We ran HSE06+D3 on NaSnN (space group R3m) and found that its unit cell volume (hexagonal axes, Z = 3) is 148.6 Å³.
When NiTi (space group P21/m) is calculated with DFT-PBEsol, the unit cell volume is 53.09 Å³ and the number of atoms in the cell is 4.
When Ra3SnO (space group Pm-3m, no. 221) is calculated with r2SCAN+rVV10, the unit cell volume (Z = 1) is 176.8 Å³ and the volume per atom is 35.37 Å³.
We ran DFT-r2SCAN on CaAl2HfO6 (space group P4/mmm) and found that its unit cell volume is 96.74 Å³ and its number of formula units Z is 1.
We ran DFT-r2SCAN on VMnGe (space group F-43m, no. 216) and found that its unit cell volume is 195.0 Å³, its number of formula units Z is 4 and its volume per atom is 16.25 Å³.
We ran DFT-PBE on Al3BSb4 (space group Cm, no. 8) and found that its unit cell volume (16 atoms) is 433.7 Å³.
We ran PET-OMAD-S (machine-learned potential) on Mo3Nb (space group Cmcm) and found that its unit cell volume is 252.8 Å³ and its number of formula units Z is 4.
We ran MACE-MPA-0 (machine-learned potential) on PdFe3 (space group C2/m) (remark: not the ground state) and found that its unit cell volume is 105.5 Å³, its number of formula units Z is 2 and its volume per atom is 13.19 Å³.